We ran r²SCAN on CrO8S2Tl (space group P-3) and found that its density is 4.47 g/cm³, its energy above competing phases is -34 meV/atom and its cohesive energy is 4.51 eV/atom.
We ran r2SCAN+U on LiCoVO4 (space group Imma) and found that its density is 4.27 g/cm³ and its energy above competing phases is 0 meV/atom. Experimentally, LiCoVO4 (spinel, Fd-3m) has a density of 4.24 g/cm³ (powder, X-ray density, X-ray diffraction).
When Te4Se5 (space group P1) is calculated with r2SCAN+rVV10, the density is 5.59 g/cm³, the energy above competing phases is 8 meV/atom and the cohesive energy is 2.60 eV/atom.
When BiCaK (space group P4/nmm) is calculated with r²SCAN, the density is 3.90 g/cm³, the energy above competing phases is -64 meV/atom and the cohesive energy is 2.62 eV/atom.
We ran r²SCAN on Gd2LuAu2 (space group P4/mbm) and found that its density is 11.57 g/cm³, its energy above competing phases is 32 meV/atom, its cohesive energy is 4.56 eV/atom and its states at Fermi level is 0.79 per eV per atom.
We ran r²SCAN on AgCdInS3 (space group Cc) and found that its density is 4.78 g/cm³, its energy above competing phases is 12 meV/atom and its cohesive energy is 3.18 eV/atom.
When AgCoO2 (space group P63/mmc) is calculated with r2SCAN+U, the density is 7.57 g/cm³ and the energy above competing phases is -85 meV/atom.
When Au5Cs3Rb2 (space group C2/m) is calculated with PBE, the density is 4.29 g/cm³, the energy above competing phases is 54 meV/atom and the cohesive energy is 2.14 eV/atom.
We ran r2SCAN+U on tetragonal double perovskite NiO6OsSr2 and found that its density is 7.11 g/cm³, its energy above competing phases is -29 meV/atom and its states at Fermi level is 0.44 per eV per atom.
We ran r2SCAN+rVV10 on CsSe4TaTl2 (space group I-42m) and found that its density is 6.46 g/cm³, its energy above competing phases is 13 meV/atom and its cohesive energy is 3.99 eV/atom.
When CSc3Zn (space group Pm-3m) is calculated with r²SCAN, the density is 3.88 g/cm³, the cohesive energy is 4.75 eV/atom and the states at Fermi level is 0.59 per eV per atom.
We ran r²SCAN on AlCoSe2 (space group I-42d) and found that its density is 4.66 g/cm³, its energy above competing phases is 127 meV/atom and its cohesive energy is 3.92 eV/atom.
We ran r²SCAN on Sr2NiRuO6 (space group Fm-3m) and found that its density is 6.06 g/cm³, its energy above competing phases is 46 meV/atom, its cohesive energy is 5.16 eV/atom and its states at Fermi level is 0.53 per eV per atom.
We ran r²SCAN on Cr5Si3 (space group I4/mcm) and found that its density is 5.88 g/cm³. In the lab, Cr5Si3 (I4/mcm) shows a density of 5.84 g/cm³ (tetragonal).
We ran r2SCAN+rVV10 on Mg2SeS (space group R-3m) and found that its density is 3.51 g/cm³, its energy above competing phases is 13 meV/atom and its cohesive energy is 3.93 eV/atom.
When C3H3S2I (space group P-1) is calculated with r2SCAN+D4, the density is 2.46 g/cm³.